DFT results

CoCu2 [P-6m2], (11-20) surface, 6.2 Å film by r²SCAN => average nearest-neighbor distance ⟨dNN⟩ 2.401 Å, distance between the top and bottom atomic planes of the slab 4.914 Å, shortest nearest-neighbor distance 2.302 Å
S6 Sn3 Te2 Ti1 [P3m1, #156], uniaxial [11-20] strain of -4.5%, laterally clamped by r2SCAN+D3(BJ) => average nearest-neighbor distance ⟨dNN⟩ 2.564 Å, shortest Te nearest-neighbour distance 2.782 Å, longest Te bond length in the first coordination shell 2.883 Å
PtCu2Al [C2/m], (010) surface, 5.5 Å film by r²SCAN => average nearest-neighbor distance ⟨dNN⟩ 2.458 Å, distance between the top and bottom atomic planes of the slab 4.184 Å, shortest nearest-neighbor distance 2.413 Å
Al6 Au1 Zn2 [P-62m, #189], same cell size and shape as NiZn2Al6 by r²SCAN => average nearest-neighbor distance ⟨dNN⟩ 2.545 Å, avg. NN distance at the Au site (9 neighbors) 2.604 Å
Mo1 N2 Ti3 [C2/m, #12], (100)-oriented surface, slab thickness = 12.7 Å by r²SCAN => average nearest-neighbor distance ⟨dNN⟩ 2.055 Å, distance between the top and bottom atomic planes of the slab 10.96 Å, shortest nearest-neighbor distance 1.990 Å
Nb1 O4 Ti1 [I-4m2, #119], same cell size and shape as TiVO4 by r²SCAN => average nearest-neighbor distance ⟨dNN⟩ 1.912 Å, avg. NN distance at the Nb site (6 neighbors) 1.950 Å
Mg1 Rh2 Si1 [Fm-3m, #225], (110)-oriented surface, slab thickness = 10.5 Å by r²SCAN => average nearest-neighbor distance ⟨dNN⟩ 2.516 Å, distance between the top and bottom atomic planes of the slab 9.354 Å, shortest nearest-neighbor distance 2.432 Å
CoNi2Sn [P4/mmm], on the lattice of RhNi2Sn by PBEsol => average nearest-neighbor distance ⟨dNN⟩ 2.661 Å, avg. NN distance at the Co site (12 neighbors) 2.663 Å
Ge1 In2 La2 [Cmcm, #63], same cell size and shape as La2Al2Ge by r²SCAN => average nearest-neighbor distance ⟨dNN⟩ 2.850 Å, avg. NN distance at the In site (3 neighbors) 2.647 Å
Co1 Ni9 Pt2 [P-3m1, #164], +1% equibiaxial strain in (0001), other strain components zero by PBEsol => average nearest-neighbor distance ⟨dNN⟩ 2.489 Å, shortest Co nearest-neighbour distance 2.474 Å, longest Co bond length in the first coordination shell 2.544 Å
Au2 Ni1 Sc3 [P4/mmm, #123], same cell size and shape as Sc3NiZn2 by r²SCAN => average nearest-neighbor distance ⟨dNN⟩ 2.807 Å, avg. NN distance at the Au site (14 neighbors) 3.053 Å
B1 F1 S1 [P3m1, #156], same cell size and shape as BSeF by r2SCAN+D3(BJ) => average nearest-neighbor distance ⟨dNN⟩ 1.578 Å, avg. NN distance at the S site (3 neighbors) 2.049 Å
Cu2 Mo1 Ni1 [P4mm, #99], (110)-oriented surface, slab thickness = 7.3 Å by r²SCAN => average nearest-neighbor distance ⟨dNN⟩ 2.459 Å, distance between the top and bottom atomic planes of the slab 5.425 Å, shortest nearest-neighbor distance 2.414 Å
F6 Mo1 Ni1 [R-3, #148], uniaxial [0001] strain of +2.4%, laterally clamped by HSE06 => average nearest-neighbor distance ⟨dNN⟩ 1.962 Å, shortest Mo nearest-neighbour distance 1.954 Å, longest Mo bond length in the first coordination shell 1.954 Å
Ba2 O6 Os1 Y1 [Fm-3m, #225], (110)-oriented surface, slab thickness = 11.8 Å by r²SCAN (remark: not the ground state) => average nearest-neighbor distance ⟨dNN⟩ 2.139 Å, distance between the top and bottom atomic planes of the slab 11.27 Å, shortest nearest-neighbor distance 1.848 Å
Na2Al2STeSe2 [C2], on the lattice of Ag2Al2STeSe2 by r²SCAN => average nearest-neighbor distance ⟨dNN⟩ 2.403 Å, avg. NN distance at the Na site (4 neighbors) 2.758 Å
Ge1 N2 Zn1 [R3m, #160], (11-20)-oriented surface, slab thickness = 8.0 Å by r²SCAN => average nearest-neighbor distance ⟨dNN⟩ 1.846 Å, distance between the top and bottom atomic planes of the slab 6.914 Å, shortest nearest-neighbor distance 1.738 Å
SbS [P-3m1], +1.5% shear strain between [11-20] and [0001] by r2SCAN+D3(BJ) => average nearest-neighbor distance ⟨dNN⟩ 2.730 Å, shortest Sb nearest-neighbour distance 2.663 Å, longest Sb bond length in the first coordination shell 2.901 Å
FeB-type TiSi, strained +1.12% in shear between [100] and [010] by r²SCAN => average nearest-neighbor distance ⟨dNN⟩ 2.474 Å, shortest Si nearest-neighbour distance 2.387 Å, longest Si bond length in the first coordination shell 2.753 Å
Sb1 Sc5 Se5 [C2/m, #12], (100)-oriented surface, slab thickness = 11.5 Å by r²SCAN => average nearest-neighbor distance ⟨dNN⟩ 2.643 Å, distance between the top and bottom atomic planes of the slab 10.14 Å, shortest nearest-neighbor distance 2.556 Å
Pb5 S2 Se1 Te2 [I4mm, #107], +2.4% equibiaxial strain in (110), other strain components zero by r²SCAN => average nearest-neighbor distance ⟨dNN⟩ 2.936 Å, shortest Se nearest-neighbour distance 2.848 Å, longest Se bond length in the first coordination shell 3.204 Å